Q: What does r2SCAN+U give for Rb2CoF4 [I4/mmm]?
A: The isochoric molar heat capacity at 50 K is 46.9 J/(mol K), the isochoric molar heat capacity at 100 K is 100.8 J/(mol K), the isochoric molar heat capacity at 200 K is 144.9 J/(mol K), the isochoric molar heat capacity at 298 K is 159.6 J/(mol K), the isochoric molar heat capacity at 600 K is 170.8 J/(mol K) and the isochoric molar heat capacity at 1000 K is 172.9 J/(mol K).

Task: estimate the r2SCAN result for V8WMo4 [Cm].
Answer: formation energy relative to the convex hull 76 meV per atom, cohesive energy Ec 5.25 eV atom⁻¹, N(EF) 0.92 per eV per atom, bare Sommerfeld coefficient 28.2 mJ/(mol K²), ρ_calc 8.75 g/cm^3 and DFT+SOC formation energy -0.029 eV atom⁻¹

Q: What does r2SCAN give for Ag6Zn6In [P6/mmm]?
A: The formation energy relative to the convex hull is 31 meV per atom, the cohesive energy Ec is 2.21 eV atom⁻¹, the N(EF) is 0.23 per eV per atom, the bare Sommerfeld coefficient is 7.0 mJ/(mol K²) and the ρ_calc is 8.96 g/cm^3.

Q: What does r2SCAN give for Ca2Au [Pnma]?
A: The formation energy relative to the convex hull is 5 meV per atom, the cohesive energy Ec is 3.17 eV atom⁻¹, the N(EF) is 0.70 per eV per atom, the bare Sommerfeld coefficient is 4.95 mJ/(mol K²), the ρ_calc is 5.36 g/cm^3 and the DFT+SOC formation energy is -0.658 eV atom⁻¹.